Calculated properties

1. TeSO4 (Ima2): r2SCAN Te 5s PDOS per atom integrated over occupied states 1.5, centroid of the occupied Te 5s PDOS (E_VBM = 0) -8.95 eV, Te 5p PDOS per atom integrated over occupied states 1.8, centroid of the occupied Te 5p PDOS (E_VBM = 0) -5.37 eV, S 3p PDOS per atom integrated over occupied states 2.1, centroid of the occupied S 3p PDOS (E_VBM = 0) -5.35 eV
2. NaTl4Br5 (Immm): r²SCAN+rVV10 Tl 6s PDOS per atom integrated over occupied states 1.9, centroid of the occupied Tl 6s PDOS (E_VBM = 0) -3.92 eV, Tl 6p PDOS per atom integrated over occupied states 0.8, Br 4p PDOS per atom integrated over occupied states 5.4, centroid of the occupied Br 4p PDOS (E_VBM = 0) -2.07 eV
3. Mg2NbIr3 (Cmmm): r2SCAN Nb 4d PDOS per atom integrated over occupied states 4.1, band center ε_4d − EF of occupied Nb states -4.23 eV, Ir 5d PDOS per atom integrated over occupied states 8.2, band center ε_5d − EF of occupied Ir states -3.43 eV
4. CsCl-type calcium telluride: r²SCAN+rVV10 Te 5s PDOS per atom integrated over occupied states 1.9, centroid of the occupied Te 5s PDOS (E_VBM = 0) -11.22 eV, Te 5p PDOS per atom integrated over occupied states 5.3, centroid of the occupied Te 5p PDOS (E_VBM = 0) -2.82 eV
5. ScAg2Zn2 (Cm): r2SCAN Sc 3d PDOS per atom integrated over occupied states 2.2, band center ε_3d − EF of occupied Sc states -1.92 eV, Ag 4d PDOS per atom integrated over occupied states 9.8, band center ε_4d − EF of occupied Ag states -5.33 eV, Zn 3d PDOS per atom integrated over occupied states 10, band center ε_3d − EF of occupied Zn states -7.66 eV
6. C16H12O10 (P-1): r²SCAN+rVV10 C 2p PDOS per atom integrated over occupied states 2.5, centroid of the occupied C 2p PDOS (E_VBM = 0) -5.28 eV, H 1s PDOS per atom integrated over occupied states 0.5, centroid of the occupied H 1s PDOS (E_VBM = 0) -6.68 eV, O 2p PDOS per atom integrated over occupied states 4.6, centroid of the occupied O 2p PDOS (E_VBM = 0) -4.29 eV
7. Sc4Fe3Ga16 (P4/mmm): r2SCAN Sc 3d PDOS per atom integrated over occupied states 2.0, band center ε_3d − EF of occupied Sc states -2.26 eV, Fe 3d PDOS per atom integrated over occupied states 6.9, band center ε_3d − EF of occupied Fe states -2.37 eV, Ga 4s PDOS per atom integrated over occupied states 1.1, band center ε_4s − EF of occupied Ga states -6.71 eV
8. La2Pd3CuSi4 (P-4m2): r2SCAN Cu 3d PDOS per atom integrated over occupied states 9.7, band center ε_3d − EF of occupied Cu states -3.26 eV, Si 3p PDOS per atom integrated over occupied states 2.9, band center ε_3p − EF of occupied Si states -3.18 eV
9. NaAgCrCl6 (C2): r²SCAN+U Ag 4d PDOS per atom integrated over occupied states 9.5, centroid of the occupied Ag 4d PDOS (E_VBM = 0) -3.04 eV, Cr 3d PDOS per atom integrated over occupied states 4.4, centroid of the occupied Cr 3d PDOS (E_VBM = 0) -2.46 eV, Cl 3p PDOS per atom integrated over occupied states 5.5, centroid of the occupied Cl 3p PDOS (E_VBM = 0) -2.25 eV
10. CaCd2Br6 (C2/m): r²SCAN+rVV10 Cd 4d PDOS per atom integrated over occupied states 10, centroid of the occupied Cd 4d PDOS (E_VBM = 0) -6.95 eV, Br 4p PDOS per atom integrated over occupied states 5.6, centroid of the occupied Br 4p PDOS (E_VBM = 0) -1.31 eV
11. Ni5Pt7 (C2/m): r2SCAN Ni 3d PDOS per atom integrated over occupied states 8.7, band center ε_3d − EF of occupied Ni states -2.15 eV, Pt 5d PDOS per atom integrated over occupied states 9.0, band center ε_5d − EF of occupied Pt states -3.61 eV
12. SrGaAl3 (I4mm): r2SCAN Ga 4s PDOS per atom integrated over occupied states 1.1, band center ε_4s − EF of occupied Ga states -7.13 eV, Ga 4p PDOS per atom integrated over occupied states 2.6, band center ε_4p − EF of occupied Ga states -3.08 eV, Al 3p PDOS per atom integrated over occupied states 2.3, band center ε_3p − EF of occupied Al states -3.43 eV